Calculated properties

Q: What does GAM give for Mg₃MoN₃ (#63) (remark: doubtful: it relaxed to a cell whose proportions differ from the given one's by over 8%)?
A: The conventional cell volume (28 atoms) is 343.2 Å³.

Task: estimate the PET-MAD-S 1.6 (machine-learned potential) result for MgAt₂ (#122) (remark: doubtful: it relaxed to a cell whose proportions differ from the given one's by over 8%).
Answer: conventional cell volume (12 atoms) 526.9 Å³ and volume per atom 43.91 Å³

Q: What does PBE give for K₈Ag₂Au₂Bi₃Sb (#8)?
A: The conventional cell volume (Z = 2) is 1162 Å³.

Task: estimate the rigid-ion Morse (force field) result for petedunnite (CaZnSi₂O₆) (#15).
Answer: conventional cell volume 444.8 Å³, number of atoms in the cell 40 and volume per atom 11.12 Å³

Q: What does r2SCAN give for Zr₂RhZn₃ (#166)?
A: The conventional cell volume (hexagonal axes, Z = 3) is 294.7 Å³.

Task: estimate the PET-OMat-S (machine-learned potential) result for InGaPAs (#160).
Answer: conventional cell volume (hexagonal axes) 301.5 Å³ and number of formula units Z 3

Task: estimate the r2SCAN result for MgCd2O3 (Cc).
Answer: conventional cell volume 350.6 Å³, number of formula units Z 4 and volume per atom 14.61 Å³

Q: What does HSE06 give for In₂AlGaPAs₃ (#8)?
A: The conventional cell volume is 398.0 Å³ and the number of atoms in the cell is 16.

Q: What does rSCAN give for diamond cubic Si (Fd-3m)?
A: The conventional cell volume (8 atoms) is 161.1 Å³.

Task: estimate the r2SCAN+rVV10 result for Th₂AlH₄ (#140).
Answer: conventional cell volume (Z = 4) 376.6 Å³ and volume per atom 13.45 Å³

Q: What does PBE give for Eu₂OCl₂ (#164)?
A: The conventional cell volume (Z = 1) is 130.3 Å³ and the volume per atom is 26.07 Å³.

Q: What does r2SCAN give for Fe₃Si (#225)?
A: The conventional cell volume is 178.1 Å³ and the number of atoms in the cell is 16.

Q: What does r2SCAN give for SrV₂O₆ (#225)?
A: The conventional cell volume is 418.4 Å³ and the number of formula units Z is 4.

Q: What does r2SCAN give for CsCdZn₃As₃ (#25)?
A: The conventional cell volume is 196.7 Å³ and the number of formula units Z is 1.

Task: estimate the r2SCAN result for VIrCuGa (F-43m).
Answer: conventional cell volume (16 atoms) 213.1 Å³ and volume per atom 13.32 Å³

Task: estimate the r2SCAN result for Zr₂TiIr₂RhIn₃ (#38).
Answer: conventional cell volume (18 atoms) 327.1 Å³

Q: What does LDA give for ordered Mg₃As₁.₅P₀.₅ (#166)?
A: The conventional cell volume (hexagonal axes) is 682.7 Å³, the number of atoms in the cell is 30 and the volume per atom is 22.76 Å³.

Q: What does r2SCAN give for Zr4AuGaC2 (P-6m2)?
A: The conventional cell volume (8 atoms) is 135.9 Å³ and the volume per atom is 16.99 Å³.

Task: estimate the WC result for AuGa₂ (#225).
Answer: conventional cell volume 231.8 Å³ and number of atoms in the cell 12

Task: estimate the HSEsol result for Ag₂HgSiTe₂Se₂ (#5).
Answer: conventional cell volume 443.7 Å³, number of atoms in the cell 16 and volume per atom 27.73 Å³

Task: estimate the r2SCAN+rVV10 result for Bi₂Mo₂O₉ (#14).
Answer: conventional cell volume (Z = 8) 1510 Å³

Q: What does r2SCAN+rVV10 give for cubic K₂Sn₂O₃?
A: The conventional cell volume (Z = 4) is 567.3 Å³ and the volume per atom is 20.26 Å³.

Task: estimate the r2SCAN result for Hf2TiVN4 (P4mm).
Answer: conventional cell volume (Z = 1) 84.19 Å³ and volume per atom 10.52 Å³

Task: estimate the r2SCAN result for MgAlON (#29).
Answer: conventional cell volume (16 atoms) 177.8 Å³